Calculated properties

[r2SCAN+rVV10] KHgInCl6 in P-31c: shortest In–Cl distance = 2.53 angstrom, shortest Hg–Cl distance = 2.67 angstrom, shortest K–Cl distance = 3.08 angstrom